Calculated properties

- PtSi (space group R-3m): r2SCAN average volume of platinum atoms by Bader partitioning 23.0 Å3, average volume of silicon atoms by Bader partitioning 9.3 Å3
- ZrAsO4 (space group Cm), at 300 K: r2SCAN lattice contribution to the thermal conductivity 4.4 W m⁻¹ K⁻¹, κL (isotopically pure) 4.4 W m⁻¹ K⁻¹, lattice thermal conductivity at a grain size of 100 nm 3.2 W m⁻¹ K⁻¹, thermal diffusivity due to phonons 2.1 mm²/s, ρc_v 2.07 MJ/(m³ K), heat-capacity-weighted anharmonic linewidth-to-frequency ratio in percent 2.4
- SnAuYS3 (space group Pnma), at 300 K: r2SCAN frequency ω at which the normalized cumulative κL of 100 nm grains reaches 50% 37 cm-1, frequency ω at which the normalized cumulative κL of 100 nm grains reaches 90% 146 cm-1
- monolayer magnesium hydroxide stacked on monolayer SiH: r²SCAN+rVV10 binding energy between the layers 8.06 meV/Å², interface dipole energy -0.0326 eV
- ZrTiMo2Si2 (space group Pmn21): r2SCAN Debye temperature from elastic constants 524.6 K
- CaN4H16B2 (space group C2/m): r²SCAN+rVV10 N–H nearest-neighbor distance 1.02 Å, B–H nearest-neighbor distance 1.22 Å, Ca–H nearest-neighbor distance 2.35 Å
- CrNi2Se4 (space group Imma): r2SCAN average volume of nickel atoms by Bader partitioning 12.5 Å3, average volume of chromium atoms by Bader partitioning 10.3 Å3, average volume of selenium atoms by Bader partitioning 23.9 Å3
- TcFe2Br8 (space group C2/m): r²SCAN+U+rVV10 shifted to the HSE06 gap refractive index n for 589 nm light polarised at 45° to the c axis 2.11, refractive index along the b axis at 589 nm 2.44, refractive index at 589 nm in a direction 44° from the a axis 3.02
- orthorhombic perovskite GaHoO3, at 600 K: r2SCAN median phonon mean free path for heat conduction 21 nm, median phonon group velocity (heat-carrying modes) 2.9 km s⁻¹, κ-weighted median phonon relaxation time 6.0 ps
- Mo7Tl2O22 (space group C2/c): r²SCAN shifted to the HSE06 gap lowest photon energy with direct absorption coefficient α_dir ≥ 1 μm⁻¹ 3.89 eV, theoretical absorption onset energy minus bandgap 0.16 eV, lowest photon energy with direct absorption coefficient α_dir ≥ 10 μm⁻¹ 4.52 eV, direct absorption coefficient at 589 nm 0.00 per μm, ideal solar cell efficiency for a 0.5 μm thick absorber with direct absorption only 0.1 %
- PdMnAgO4 (space group Imma), at 300 K: r²SCAN+U median phonon mean free path for heat conduction 13 nm, median phonon group velocity (heat-carrying modes) 2.3 km s⁻¹, κ-weighted median phonon relaxation time 6.4 ps
- Zn2Ag4Li3 (space group P-3m1): r2SCAN unscreened Drude plasma energy 7.50 eV, smallest eigenvalue of the unscreened plasma frequency tensor 6.27 eV, first (lowest) plasmon energy 8.38 eV, plasmonic FOM (−Re ε/Im ε) at 633 nm 4.6, solar absorptance of an opaque sample 10 %, daylight transmittance of a 10 nm film 45 %
- Zn4Pt2Ba3 (space group C2/m): r2SCAN mean Bader charge on barium atoms 1.23 e, mean Bader charge on platinum atoms -1.39 e, mean Bader charge on zinc atoms -0.23 e
- BaRhIrB2 (space group I-4m2): r2SCAN density of states at the Fermi level with spin-orbit coupling 0.21 per eV per atom
- C14H8F16I2N2 (space group P-1): r²SCAN+rVV10 electron density-of-states effective mass 6.9 m₀, effective density of states in the conduction band at 300 K 4.5e+20 per cm³, energy difference between the first and second conduction bands 0.08 eV, valence-band density-of-states effective mass 23 m₀, valence-band effective DOS at 300 K 2.8e+21 per cm³, ΔE(VB1–VB2) 0.00 eV
- Ca5YPd6 (space group Cmmm): r2SCAN worst-axis ρ0λ 23.8 ×10⁻¹⁶ Ω m²